Computed values

## rhombohedral YZr2Cu9 [R-3m]
DFT-r2SCAN results
ħω_p: 3.05 eV
RMS Fermi velocity: 2.73 ×10⁵ m/s
ρ·λ: 15.4 ×10⁻¹⁶ Ω m²
plasma frequency along the direction where it is lowest: 2.64 eV
ω_p,max: 3.24 eV
resistivity–mean free path product along the best axis: 13.5 ×10⁻¹⁶ Ω m²

## hexagonal Hf4AuGeN2 [P-6m2]
DFT-r2SCAN results
Ge 4p orbital occupancy per atom: 2.8
occupied Ge 4p band center relative to the Fermi level: -3.52 eV
N 2p orbital occupancy per atom: 4.0
occupied N 2p band center relative to the Fermi level: -5.93 eV

## beta-Sn2P2O7
DFT-r2SCAN results
vibrational free energy F_vib at T = 50 K: 83 meV/atom
vibrational free energy F_vib at T = 100 K: 80 meV/atom
vibrational free energy F_vib at T = 200 K: 68 meV/atom
vibrational free energy F_vib at T = 298 K: 49 meV/atom
vibrational free energy F_vib at T = 600 K: -42 meV/atom
vibrational free energy F_vib at T = 1000 K: -214 meV/atom

## monoclinic La4IrAsS2 [P2/m]
r2SCAN+rVV10 results
density of states at the Fermi level: 0.73 per eV per atom

## monoclinic ZnInVF6 [C2]
r2SCAN+U results
bulk elastic modulus: 38 GPa

## arsenopyrite-type RuSbTe
r2SCAN+rVV10 results
calculated density: 8.80 g cm⁻³
signed distance to the hull of all other phases (positive above): 16 meV/atom
E_coh per atom: 4.37 eV per atom
experiment: density = 8.87 g/cm³ (arsenopyrite type, 298 K, X-ray density)

## orthorhombic HfRhPb [Pnma], using the HfRhGe cell parameters
vdW-DF2 results
mean density of states in a window of roughly ±0.4 eV centred on E_F: 0.472 states/eV per atom

## orthorhombic KLi5H4At2 [C222]
DFT-PBEsol results
lowest zone-center optical phonon frequency (negative if imaginary): -190.7 cm^-1
mean electronic dielectric constant ε_∞: 4.699
isotropically averaged refractive index n(λ → ∞): 2.168